DFT results

r2SCAN predicts that ZnCu₆Pt₅ (Immm) has a volume-normalized absorption cross section of a small nanosphere in water (400–700 nm) of 17 μm²/μm³ and a volume-normalized absorption cross section of a small nanosphere in water (700–1350 nm) of 4.5 μm²/μm³.

r2SCAN predicts that In₁₅Sc₄Y (P4/mmm) has a N(E_F) of 0.46 per eV per atom.

r2SCAN gives the (001) face of monoclinic aluminium niobate (C2/m) (terminated by O over AlO, from the bulk band edges) a surface electron affinity of 3.67 eV.

r2SCAN gives Au₂Rh₂Ba₃ (C2/m) an average partial charge on barium by Bader partitioning of 1.24 e, an average partial charge on rhodium by Bader partitioning of -0.78 e and an average partial charge on gold by Bader partitioning of -1.08 e.

r2SCAN with HSE06 band edges gives antisite Lu on the vanadium sublattice in scheelite-type lutetium orthovanadate a no. of unpaired electrons for defect charge +4 of 2, a no. of unpaired electrons for defect charge +3 of 1, a no. of unpaired electrons for defect charge 0 of 2, a no. of unpaired electrons for defect charge -1 of 1 and a no. of unpaired electrons for defect charge -2 of 0.00.

r2SCAN gives GaAg₂BaS₄ (I222) a mean imaginary part of the interband dielectric function from 800 to 2500 nm of 5.5.

r2SCAN predicts that titanium(IV) oxysulfate (C2/c) (remark: has imaginary modes; without LO-TO splitting) has a top zone-centre optical mode of 1282 cm⁻¹.

r2SCAN gives the 193Ir Mössbauer effect in Ir₂ScY (Cmmm) an Ir isomer shift δ (vs. Ir metal) of 1.18 mm/s.

r2SCAN gives RhY₂La (Cmcm) a zz component of the La electric-field-gradient tensor in its principal axis system of -3.42 ×10²¹ V/m², a η_Q(La) of 0.46, an absolute value of the nuclear quadrupole coupling constant of lanthanum of 17.0 MHz, a highest La NQR frequency of 3.57 MHz, a zz component of the Y electric-field-gradient tensor in its principal axis system of 2.11 ×10²¹ V/m² and a η_Q(Y) of 0.27.

r2SCAN predicts that La₂GeO₇C (P-1) (T/K = 600) has a phonon frequency below which 50% of the heat is carried of 51 cm⁻¹ and a phonon frequency below which 90% of the heat is carried of 271 cm⁻¹.

r2SCAN predicts that CaMg2P2 (P-3m1) has an energy separation between the two highest valence bands of 0.05 eV.

r2SCAN0 gives mercury(II) molybdate (C2/c) (+0.8% axial strain in the [100] direction) a computed direct gap E_g,dir of 4.767 eV.

HSE06+D3(BJ) predicts that BiAsSe (C2/m) (at 2 gigapascals) has a computed E_g of 0.00 eV.

r2SCAN predicts that Al₉Ir₂La (I4₁/amd) has a mean imaginary part of the interband dielectric function from 800 to 2500 nm of 43.

HSE06 predicts that F substituting for Te in In₂Cu₂Te₃S (C2) (2a site at (0, 0.76, 0)) has a trap level E_t − E_v (-1/+1) of 0.81 eV and a trap depth E_c − E_t (-1/+1) of 0.18 eV.

r2SCAN gives Bi4Si3O12 (I-43d) a single-crystal elastic constant C33 of 144 GPa, a single-crystal elastic constant C44 of 53.5 GPa and a single-crystal elastic constant C66 of 53.5 GPa.